Computed values

Within DFT (r2SCAN), dysprosium arsenate (I41/amd) (remark: 4f moments left out) is found to have a total magnetic moment of 0.00 μB/formula unit. Within DFT (r2SCAN), CuHf2O5 (P21/c) is found to have a total magnetic moment of 0.00 μB/formula unit. Within DFT (r2SCAN), GdAuGa (Pnma) is found to have a total magnetic moment of 0.00 μB/formula unit. alpha-Eu2GeS4 was studied in DFT-PBE, where its total magnetic moment equals 14.0 μB/formula unit.